Calculated properties

Compound, Symmetry, System, Method, Remark, Result
film of LaRhO3 (100) on Bi2SiO5 (110), -, -, r2SCAN+rVV10, -, work of separation per unit area 1.48 J m⁻²; shortest film–substrate distance 2.17 angstrom; interfacial dipole 0.97 eV
amorphous Sb11S73Se16, -, -, r2SCAN+rVV10, -, volumetric mass density 2.927 g/cm³; average bond length 2.248 angstrom
AuSc4SeS2, "P2/m, No. 10", -, r2SCAN meta-GGA, -, imaginary part of the interband dielectric function at 0.5 eV 41; imaginary part of the interband dielectric function at 0.75 eV 31; imaginary part of the interband dielectric function at 1 eV 29; imaginary part of the interband dielectric function at 1.25 eV 20; imaginary part of the interband dielectric function at 1.5 eV 16; imaginary part of the interband dielectric function at 2 eV 13
Sc2ZnAl, P4/mmm, "(110) surface, 4.7 Å film", DFT (PBEsol), -, theoretical bandgap energy 0.00 eV
Sc2WC2N, "P6_3/mmc, No. 194", (10-11) surface plane, r2SCAN meta-GGA, -, E_surf 2.16 J m⁻²
"amorphous W-N-Al (21 at.% N and 5 at.% Al, balance W)", -, -, r2SCAN meta-GGA, a learned potential made the glass; this method failed its lab check, total thermal conductivity λ at T = 600 K 8.70 W m⁻¹ K⁻¹
Mg5NiAg2, "Pbam, No. 55", -, r2SCAN meta-GGA, -, worst-axis ρ_0λ 11.5 ×10⁻¹⁶ Ω m²
Tb2Ru3Si5, "Ibam, No. 72", -, r2SCAN meta-GGA, -, average QTAIM atomic volume of Tb 15.7 Å3; average QTAIM atomic volume of Ru 19.2 Å3; average QTAIM atomic volume of Si 14.6 Å3
monoclinic Ga2S3, -, -, r2SCAN meta-GGA, -, largest linear electro-optic coefficient 5.06 pm/V; (n³r)_max 67.7 pm/V; maximum n³r/ε with ε along the applied field 6.80 pm/V
K2FeP2S6, "P2_1/c, No. 14", -, r2SCAN meta-GGA, -, energy above the convex hull 0.0 meV atom⁻¹; cohesive energy 3.62 eV/atom; ρ_calc 2.38 g/cm³
ErWC2, Pnma, -, r2SCAN + SOC, "The undoped crystal's own electrons and holes change the coefficient by 10 μV/K or more up to 10²¹ per cm³ at 300 K, up to 10²¹ at 600 K and up to 10²¹ at 900 K, and the second set's often at heavier doping and lower temperature too. Those values, of which some even have their sign reversed, hang on the overlap, and on giving electrons and holes the same relaxation time. r2SCAN can close a real gap", "thermopower S (undoped, a direction, 300 K) 3 uV/K; thermopower S (undoped, a direction, 600 K) 8 uV/K; thermopower S (undoped, a direction, 900 K) 12 uV/K; intrinsic Seebeck coefficient along the b axis at 300 K 2 uV/K; intrinsic Seebeck coefficient along the b axis at 600 K 7 uV/K; intrinsic Seebeck coefficient along the b axis at 900 K 8 uV/K"
CuScSnSe3, "P2_1/m, No. 11", -, r2SCAN meta-GGA, -, V_zz at the Cu nucleus 1.53 ×10²¹ V/m²; asymmetry parameter η of the Cu EFG tensor 0.29; magnitude of C_Q(Cu) 8.16 MHz; max. NQR freq. (Cu) 4.13 MHz; V_zz at the Sc nucleus -1.14 ×10²¹ V/m²; asymmetry parameter η of the Sc EFG tensor 0.35
film of BeO (11-20) on ZrN (100), -, -, r2SCAN+rVV10, an idealized interface; this method failed its lab check, inverse interfacial capacitance density in the static limit 0.2 m²/F; relaxed-ion interfacial contribution to the equivalent oxide thickness 0.1 angstrom
Yb2CuGe4O12, "P-1, No. 2", -, r2SCAN meta-GGA, -, hole effective mass m_h* at 21° to the [1−11] axis 1.8 m0; hole effective mass m_h* at 15° to the [10−1] axis 4.2 m0; m_h* (13° from b) 28 m0
LuSF, "R-3m, No. 166", negative charge carriers (e⁻), r2SCAN + SOC, -, thermopower S with 1e+18 carriers/cm³ at 600 K -626 uV/K; thermopower S with 1e+19 carriers/cm³ at 600 K -428 uV/K; thermopower S with 1e+20 carriers/cm³ at 600 K -236 uV/K; thermopower S with 1e+21 carriers/cm³ at 600 K -83 uV/K
Cd3SeTe2, "P-3m1, No. 164", -, r2SCAN meta-GGA, -, density of states N(E) averaged over approximately E_F ± 0.2 eV 0.307 states/eV per atom
BeO, P63mc, "N migration by the vacancy mechanism, wurtzite, on O's site, paired with a vacancy of O, charge -1", r2SCAN meta-GGA, only the highest hops were relaxed with spin polarisation, highest TS energy among impurity hops 5.14 eV
Sc2Se2S, "C2/m, No. 12", -, r2SCAN meta-GGA, -, second-order elastic constant C44 40.7 GPa; second-order elastic constant C55 33.3 GPa; second-order elastic constant C66 42.8 GPa; second-order elastic constant C15 -1.8 GPa; second-order elastic constant C25 6.2 GPa; second-order elastic constant C35 -1.6 GPa
LiSr2Mg2ScN4, "P2_1/c, No. 14", -, r2SCAN meta-GGA, -, bulk modulus K 88 GPa
BaPdPtAu3, "P-6m2, No. 187", -, r2SCAN meta-GGA, -, n(Au 5d) per atom summed over filled states 9.7; centroid of the occupied Au 5d PDOS (E_F = 0) -4.34 eV
Ti3C2N, "Immm, No. 71", -, r2SCAN meta-GGA, -, ΔE_f -1.35 eV/atom
K3Ti3N5, "Cmc2_1, No. 36", -, HSE06 hybrid DFT, -, ΔE_f -1.02 eV/atom
Sr5Cu2Zn5, "C2/m, No. 12", -, r2SCAN meta-GGA, -, volume per atom 27.4 Å³/atom
SrZnSnSe4, "Ama2, No. 40", -, r2SCAN+rVV10, -, volume per atom 28.0 Å³/atom
CaPd4P2, "Cmmm, No. 65", -, r2SCAN meta-GGA, -, L* value 78; redness (a*) 1; b* value 6; CIELAB chroma 6
LaPd4P2, "P4_2/mnm, No. 136", -, r2SCAN meta-GGA, -, second-order elastic constant C11 183 GPa; second-order elastic constant C12 108 GPa; second-order elastic constant C13 134 GPa; second-order elastic constant C33 177 GPa; second-order elastic constant C44 59.7 GPa; second-order elastic constant C66 29.2 GPa
NbAuSn2, P-1, -, r2SCAN meta-GGA, -, volume per atom 21.6 Å³/atom
RbYAuTe3, Cmcm, -, r2SCAN+rVV10, -, Y 4d partial density of states at the Fermi level per eV per Y atom 0.15; Au 5d partial density of states at the Fermi level per eV per Au atom 0.36; Te 5s partial density of states at the Fermi level per eV per Te atom 0.004; Te 5p partial density of states at the Fermi level per eV per Te atom 0.73
CrP2O6, C2/c, -, r2SCAN+U, -, energy above the convex hull 79 meV atom⁻¹; ρ_calc 2.58 g/cm³
Rb2MoAs2O9, P-1, -, r2SCAN meta-GGA, -, CBM effective mass 4.50 m0
K2NiAs2, "Cmcm, No. 63", holes, r2SCAN + SOC, "The undoped crystal's own electrons and holes change the coefficient by 10 μV/K or more up to 10¹⁸ per cm³ at 300 K, up to 10²⁰ at 600 K and up to 10²⁰ at 900 K, and the second set's often at heavier doping and lower temperature too. Those values, of which some even have their sign reversed, hang on the gap, and on giving electrons and holes the same relaxation time. r2SCAN usually makes a gap too narrow. HSE06 gives these bands a gap of 1.41 eV", thermopower S with 1e+18 carriers/cm³ at 300 K 529 uV/K; thermopower S with 1e+19 carriers/cm³ at 300 K 490 uV/K; thermopower S with 1e+20 carriers/cm³ at 300 K 292 uV/K; thermopower S with 1e+21 carriers/cm³ at 300 K 77 uV/K
B19 TiPt, Pmma, "(100) surface, ending in TiPt over TiPt", r2SCAN meta-GGA, -, vacuum work function 4.08 eV